Computed values

When a-ZrO2 with a Nb3Mo metal gate is calculated with r2SCAN with HSE06 band edges (remark: a learned potential made the glass; doubtful), the p-SBH is 3.967 eV. We ran r2SCAN with HSE06 band edges on a-ZrO2 with a crystalline TiC metal gate, with 4.5 interfacial O atoms per nm² (remark: a learned potential made the glass; doubtful) and found that its p-SBH is 4.411 eV. When a-SiO2 with an Y3Mo metal gate is calculated with r2SCAN with HSE06 band edges (remark: a learned potential made the glass; doubtful), the p-SBH is 6.17 eV. We ran r2SCAN with HSE06 band edges on a-Al2O3 with a crystalline IrMo metal gate, with 7 interfacial O atoms per nm² (remark: a learned potential made the glass; doubtful) and found that its p-SBH is 2.736 eV. When a-ZrO2 with an AlMg metal gate is calculated with r2SCAN with HSE06 band edges (remark: a learned potential made the glass; doubtful), the p-SBH is 4.33 eV. When Mo3Ga on amorphous Al2O3 is calculated with r2SCAN with HSE06 band edges (remark: a learned potential made the glass; doubtful), the p-SBH is 4.211 eV. We ran r2SCAN with HSE06 band edges on Hf3Ru on amorphous SiO2 (remark: a learned potential made the glass; doubtful) and found that its p-SBH is 5.426 eV. We ran r2SCAN with HSE06 band edges on a-Al2O3 with a largely disordered MgZn metal gate (remark: a learned potential made the glass; doubtful) and found that its p-SBH is 4.799 eV.